First-principles data

We ran r²SCAN on the Y-Pt-Sn compound Y6PtSn2 (P-62m) (remark: metallic, and in good metals electrons carry most of the heat) and found that its bulk over shear modulus is 2.29, its longitudinal sound speed is 4.06 km/s, its transverse sound speed is 2.13 km/s, its mean sound speed is 2.38 km/s, its Debye temperature is 234 K and its minimum lattice thermal conductivity is 0.50 W/(m K).
We ran r²SCAN on the plutonium osmium boride PuOsB2 (Pnma) (remark: metallic, and in good metals electrons carry most of the heat) and found that its bulk over shear modulus is 1.62, its longitudinal sound speed is 5.14 km/s, its transverse sound speed is 2.99 km/s, its mean sound speed is 3.32 km/s, its Debye temperature is 425 K and its minimum lattice thermal conductivity is 1.1 W/(m K).
When the Sc-Ni-Ru-Sn compound Sc4NiRu2Sn (R-3m) is calculated with r²SCAN (remark: metallic, and in good metals electrons carry most of the heat), the bulk over shear modulus is 2.74, the longitudinal sound speed is 5.24 km/s, the transverse sound speed is 2.59 km/s, the mean sound speed is 2.91 km/s, the Debye temperature is 334 K and the minimum lattice thermal conductivity is 0.86 W/(m K).
We ran r²SCAN on the magnesium aluminum titanium sulfide Mg2Al3TiS8 (R-3m) and found that its bulk over shear modulus is 2.63, its longitudinal sound speed is 6.94 km/s, its transverse sound speed is 3.49 km/s, its mean sound speed is 3.91 km/s, its Debye temperature is 435 K and its minimum lattice thermal conductivity is 1.1 W/(m K).